r2SCAN run on BeO (space group P63/m) (remark: doubtful: two programs disagree under PBEsol) finished: mean linear expansion coefficient α at 300 K = 3.931 ppm/K, Grüneisen parameter at 300 K = 0.766; vs experimental value: BeO (bromellite, P63mc): Grüneisen parameter = 1.27 (298 K); BeO (zincite (ZnO) type, P63mc): linear thermal expansion coefficient = 8 10⁻⁶/K (298 to 573 K)